We ran r²SCAN on rhombohedral tin sesquisulfide (R-3m) and found that its lowest plasma energy ħω_p over all polarisations is 2.16 eV, its intermediate principal plasma energy normalized to the largest is 1, its planar-surface αs is 61 %, its −ε1/ε2 at 1550 nm is 0.19, its reflectance (1550 nm) is 59 % and its polarised reflectance contrast ΔR at 1550 nm is 26 points.

We ran r²SCAN on MgGe(BO3)2 (R-3) (at 300 K) and found that its lattice thermal conductivity along the a axis within a single 100 nm grain is 15 W m-1 K-1, its phonon thermal conductivity in the b direction inside one 100 nm grain is 15 W m-1 K-1 and its intragrain lattice thermal conductivity along c for a grain size of 100 nm is 7.5 W m-1 K-1.

When orthorhombic Zr4C3O (Cmmm) is calculated with r²SCAN, the ΔSC is 0.096 meV, the London penetration depth λL is 48 nm, the SC coherence length (ξ) is 1100 nm, the phonon-enhanced Sommerfeld coefficient is 5.9 mJ/(K² mol of formula units), the electronic density of states N(EF) for both spin directions is 0.22 per eV per atom and the ωp is 4.9 eV.

We ran r²SCAN+rVV10 on monoclinic Ga2SnCl8 (C2/m) and found that its 4s orbital population per Ga atom (occupied states) is 0.9, its mean energy of the filled gallium 4s states measured from the valence band edge is -8.33 eV, its 4p orbital population per Ga atom (occupied states) is 1.5, its 5s orbital population per Sn atom (occupied states) is 2.0, its mean energy of the filled tin 5s states measured from the valence band edge is -4.29 eV and its 5p orbital population per Sn atom (occupied states) is 1.2.

When monoclinic Ag2CdSiSTe3 (Cm) is calculated with r²SCAN, the mass density is 5.534 g cm⁻³, the ⟨dNN⟩ is 2.457 Å, the a is 8.575 Å, the unit cell dimension b is 8.754 Å, the unit-cell edge length c is 7.440 Å and the β (conventional cell) is 124.0 °.

When monoclinic GeSi2As3 (C2/m) (at 600 K) is calculated with r²SCAN+rVV10, the 50% thermal conductivity accumulation frequency at 100 nm grain size is 72 cm-1 and the 90% thermal conductivity accumulation frequency at 100 nm grain size is 131 cm-1.

When Th(AsO4)F (C2/m) is calculated with r²SCAN, the 4p orbital population per As atom (occupied states) is 1.1, the mean energy of the filled arsenic 4p states measured from the valence band edge is -4.33 eV, the 2p orbital population per O atom (occupied states) is 4.8, the mean energy of the filled oxygen 2p states measured from the valence band edge is -1.96 eV, the 2p orbital population per F atom (occupied states) is 5.5 and the mean energy of the filled fluorine 2p states measured from the valence band edge is -2.69 eV.

When CaRh2In2 (P4/mbm) is calculated with r²SCAN, the 11 component of the elastic stiffness tensor in Voigt notation is 179 GPa, the 12 component of the elastic stiffness tensor in Voigt notation is 99.5 GPa, the 13 component of the elastic stiffness tensor in Voigt notation is 75.8 GPa, the 33 component of the elastic stiffness tensor in Voigt notation is 179 GPa, the 44 component of the elastic stiffness tensor in Voigt notation is 51.0 GPa and the 66 component of the elastic stiffness tensor in Voigt notation is 32.3 GPa.

When substitutional gallium on the zirconium site in HZO (P21) is calculated with r²SCAN with HSE06 band edges (remark: further charges may be stable), the (+/-) level relative to the valence band maximum is 1.04 eV and the (+/-) level's depth below the conduction band minimum is 4.66 eV.

We ran DFT-LDA on rhombohedral SnGe4 (R3m) (at 6 GPa) (remark: doubtful: the average over energy may be far from the value at the Fermi level itself, and can even change the other way) and found that its N(E) within ~0.2 eV of EF is 0.042 states/eV per atom.

When BaNiC2 (Amm2) is calculated with r²SCAN+SOC (remark: The undoped crystal's own electrons and holes change the coefficient by 10 μV/K or more up to 10¹⁸ per cm³ at 300 K, up to 10²⁰ at 600 K and up to 10²⁰ at 900 K, and the second set's often at heavier doping and lower temperature too. Those values, of which some even have their sign reversed, hang on the gap, and on giving electrons and holes the same relaxation time. r2SCAN usually makes a gap too narrow. HSE06 gives these bands a gap of 0.77 eV), the undoped electrical conductivity over relaxation time along the c axis at 300 K is 0.0060 ×10¹⁸ per Ω m s, the undoped electrical conductivity over relaxation time along the c axis at 600 K is 0.51 ×10¹⁸ per Ω m s and the undoped electrical conductivity over relaxation time along the c axis at 900 K is 2.9 ×10¹⁸ per Ω m s.

When K3Te2S (P-62m) is calculated with r²SCAN+rVV10, the mean Bader charge on potassium atoms is 0.80 e, the mean Bader charge on tellurium atoms is -0.79 e and the mean Bader charge on sulfur atoms is -0.82 e.